DFT results

Co6AlGa (space group P4/mmm), -0.75% biaxial strain in the (110) plane by PBEsol+DMFT -> Sommerfeld coefficient 99.28 mJ/(mol K²)